Calculated properties

Compound  Space group  Case  Functional  Result
Mg$_{4}$RbP$_{2}$As  P4/mmm, No. 123  +3.6% strain along [100], no Poisson relaxation  HSE06  mean distance to the closest neighbouring atom 2.741 Å; shortest As–neighbor distance in the first coordination shell 2.776 Å; longest As–X distance (X = first-shell neighbor) 2.815 Å
CuNiSbS3  P212121  +1% biaxial strain in the (001) plane, other dimensions held  r²SCAN  mean distance to the closest neighbouring atom 2.284 Å; shortest Cu–neighbor distance in the first coordination shell 2.279 Å; longest Cu–X distance (X = first-shell neighbor) 2.295 Å
CuScZr  P4/nmm, No. 129  lattice fixed to that of ZrTiCu  r²SCAN  mean distance to the closest neighbouring atom 2.705 Å; average nearest-neighbor distance at the 8-coordinate Sc site 2.878 Å
GaAgPtPd  I4/mmm, No. 139  +2% equibiaxial strain in (001), other strain components zero  r²SCAN  mean distance to the closest neighbouring atom 2.682 Å; shortest Pd–neighbor distance in the first coordination shell 2.642 Å; longest Pd–X distance (X = first-shell neighbor) 3.111 Å